DFT results

When Ga₂AgLa₅ (space group I4/mcm) is calculated with DFT-r2SCAN, the cohesive energy is 3.93 eV atom⁻¹ and the density is 6.42 g/cm^3.
We ran AFQMC on HgSnS₂ (space group P3̄m1) and found that its cohesive energy is 2.842 eV atom⁻¹.
We ran DFT-r2SCAN on PuBi₆O₁₂ (space group R3̄) and found that its cohesive energy is 4.26 eV atom⁻¹, its density is 9.16 g/cm^3 and its ΔHf (incl. SOC) is -1.465 eV atom⁻¹.
When GaNb4Se8 (space group F-43m) is calculated with DFT-r2SCAN, the cohesive energy is 4.72 eV atom⁻¹ and the density is 6.17 g/cm^3.
We ran DFT-r2SCAN on Ba2Sr3Ca9 (space group Immm) and found that its cohesive energy is 1.91 eV atom⁻¹ and its density is 2.10 g/cm^3.
When Ac₃YP₂N₆ (space group P3̄m1) is calculated with DFT-r2SCAN, the cohesive energy is 5.61 eV atom⁻¹, the density is 7.66 g/cm^3 and the ΔHf (incl. SOC) is -1.422 eV atom⁻¹.